At the DFT (PBEsol) level, YZrInGa [F-43m] shows an electronic density of states near the Fermi level (within about 0.2 eV) of 1.162 states/eV per atom and an average band velocity magnitude at EF of 2.996 10⁵ m/s.
At the r2SCAN meta-GGA level, LiSc₂O₃ [Cmmm, No. 65] shows a compression modulus of 175 GPa.
According to derived from AMSET without the carriers' screening of phonons (r²SCAN's bands fitted to HSE06's, with spin-orbit coupling), and from the phonons' Boltzmann equation (r²SCAN+rVV10), ordered Sn₀.₅Ge₀.₅Se [P2₁/c, No. 14] (temperature: 300) has a maximum n-type thermoelectric figure of merit at 600 K (κL scaled from 300 K) of 1.44.
At the Boltzmann equation in r²SCAN+rVV10 level, MgZn₂Te₃ [Cc, No. 9] shows a lattice thermal conductivity anisotropy ratio κ_max/κ_min at 300 K (BTE, r2SCAN) of 1.12, a smallest eigenvalue of the κL tensor at 300 K (r2SCAN-BTE) of 11.14 W m⁻¹ K⁻¹, a mean phonon Γ/ω at 300 K (r2SCAN BTE) of 1.02 %, a r2SCAN BTE lattice thermal conductivity at 300 K, averaged over x, y and z of 11.68 W m⁻¹ K⁻¹ and an average κ_lat (r2SCAN+vdW, 300 K, grain size 20 nm) of 1.88 W m⁻¹ K⁻¹.
According to r2SCAN meta-GGA, Ba₄IrGa [C2/c, No. 15] has a plasma frequency of 1.08 eV, a root-mean-square Fermi velocity of 2.28 ×10⁵ m/s, an electrical resistivity times electron MFP of 105 ×10⁻¹⁶ Ω m², an ωp,min of 0.98 eV, a largest principal plasma frequency of 1.22 eV and an electrical resistivity times electron mean free path (ρ·λ) for transport along the best axis of 85.8 ×10⁻¹⁶ Ω m².
According to r²SCAN+U, Sr3CaV4O12 [P2/m] has a me* of 0.73 m_0.
According to BEEF-vdW, a (101)-oriented surface of ordered SrMg₀.₈Zn₀.₂ [P4/mmm, No. 123] (8.0 Å film) (remark: doubtful: it includes the strain energy of another functional's geometry) has a specific surface energy of 0.57 J/m2.
According to r2SCAN meta-GGA, CsAlF₄·2H₂O [C2/c, No. 15] (at 300 K) has a frequency ω at which the normalized cumulative κL reaches 50% of 45 1/cm and a frequency ω at which the normalized cumulative κL reaches 90% of 349 1/cm.
At the r²SCAN+rVV10 level, C₁₆H₂₄CoN₂O₁₄S₂ [P1̄, No. 2] shows an energy separation to the next valence band of the same spin of 0.10 eV and an energy offset to the valence-band maximum of the other spin channel of 0.59 eV.
According to r2SCAN meta-GGA, Ba2(BO3)Br [P-3m1] has a pressure coefficient of the band gap dE_g/dP of 14.0 meV/GPa, a computed V(dE_g/dV) of -0.63 eV, a computed direct band gap deformation potential ∂Eg,dir/∂ln V of -0.63 eV and a bulk modulus of 45.3 GPa.
According to r2SCAN meta-GGA, a Zn(In) center in PdNiIn₄ [Fmmm, No. 69] (1 in 16) has a substitutional energy of 0.19 eV.
At the r2SCAN meta-GGA level, In₂Zr₃OF₁₂ [R3̄m, No. 166] shows a size of the O NMR quadrupolar coupling CQ of 0.081 MHz and a highest nuclear quadrupole resonance frequency of oxygen of 0.024 MHz.